{"compound": "hexagonal BiCdHSr", "space_group": "P6_3mc", "system": "element: Sr", "method": "PET-OMAD, harmonic, on a structure that the potential relaxed and DFT didn't", "root-mean-square displacement of Sr along one axis at 298 K by a learned potential [Å]": 0.132}